Simulation summary

Calculations on Zr2CN [P4/nmm] with r²SCAN yield a magnetic moment of 0.00 μB/formula unit.
Calculations on Sn2Ni2Sm [P21/m] with r²SCAN (remark: 4f moments left out) yield a magnetic moment of 0.00 μB/formula unit.
Calculations on SnAlPtMn [F-43m] with r²SCAN (remark: another spin order may be lower) yield a magnetic moment of 4.03 μB/formula unit.
With r2SCAN+D4, we obtain for CuAuO2 [P63/mmc] a magnetic moment of 1.67 μB/formula unit.
With GGA-PBE, we obtain for NiFeY [P4/nmm] a magnetic moment of 2.39 μB/formula unit.
Calculations on Sr4N2F5 [Immm] with r²SCAN yield a magnetic moment of 1.00 μB/formula unit.
With GGA-PBE, we obtain for Fe3Co3Zn2C2 [P4mm] (remark: another spin order may be lower) a magnetic moment of 5.24 μB/formula unit.
With r2SCAN+U, we obtain for V2IrO5 [C2/c] a magnetic moment of 3.00 μB/formula unit.
Calculations on Zn2Ca2Eu [Cmmm] with HISS (remark: another spin order may be lower) yield a magnetic moment of 7.56 μB/formula unit.
With GGA-PBEsol, we obtain for Al2Co3Y [P6/mmm] (remark: the magnetic order is undecided) a magnetic moment of 0.00 μB/formula unit.
Calculations on GeSiS [C222] with r2SCAN+rVV10 yield a magnetic moment of 0.00 μB/formula unit.
Calculations on VAuO4 [P-1] with r2SCAN+U yield a magnetic moment of 0.00 μB/formula unit.
With rSCAN, we obtain for CuNiRh [I4mm] (remark: another spin order may be lower) a magnetic moment of 1.59 μB/formula unit.
Calculations on Mg2NaPCl2 [P-3m1] with r2SCAN+rVV10 yield a magnetic moment of 0.00 μB/formula unit.
Calculations on thorium disilicide [P6/mmm] with r2SCAN+rVV10 yield a magnetic moment of 0.00 μB/formula unit.
Calculations on TmMg [Pm-3m] with r2SCAN-L (remark: other calculations of this phase find no net moment) yield a magnetic moment of 1.43 μB/formula unit.